Simulation summary

chalcopyrite CuGaS2 (I-42d) | r2SCAN | unit cell volume 297.5 Å³ | number of formula units Z 4 | volume per atom 18.59 Å³